Computed values

| crystal | symmetry | method | result |
|---|---|---|---|
| VPdS2 | P-6m2, no. 187 | DFT-PBEsol | volume of the unit cell 60.77 Å³; number of formula units Z 1; volume per atom 15.19 Å³ |
| NaAgFeBr4 | P2/m, no. 10 | SevenNet-0 (machine-learned potential) | volume of the unit cell 196.9 Å³; number of formula units Z 1 |
| Na3LaBi2Se6 | C2/m, no. 12 | r2SCAN+rVV10 | volume of the unit cell (Z = 2) 646.6 Å³ |
| Ga2PAs | Pmn21, no. 31 | PET-OMat-S+D3(BJ) (machine-learned potential) | volume of the unit cell 172.0 Å³; number of formula units Z 2 |
| Li5RhO5 | C2/m, no. 12 | DFT-r2SCAN | volume of the unit cell (Z = 2) 201.5 Å³ |
| Ta3Ru3Cu4 | P3m1 | MACE-MPA-0 (machine-learned potential) | volume of the unit cell 145.6 Å³; number of formula units Z 1; volume per atom 14.56 Å³ |
| Li3WO3F3 | R3, no. 146 | PET-OMAD-S (machine-learned potential) | volume of the unit cell (hexagonal axes, 30 atoms) 309.2 Å³ |
| CoNi5Ir | I4mm, no. 107 | PET-OMat-S (machine-learned potential) | volume of the unit cell (14 atoms) 160.5 Å³ |
| Ba2FeUO6 | Fm-3m, no. 225 | r2SCAN+U | volume of the unit cell (Z = 4) 588.8 Å³ |
| InPd4Sb3 | Imm2, no. 44 | r2SCAN+rVV10 | volume of the unit cell (Z = 2) 321.6 Å³ |
| TiTaNb2Ge2 | P4mm, no. 99 | MS-B86bl | volume of the unit cell (Z = 1) 101.5 Å³ |
| Al3Ag | P4/mmm, no. 123 | DFT (LDA) | volume of the unit cell 63.13 Å³; number of formula units Z 1 |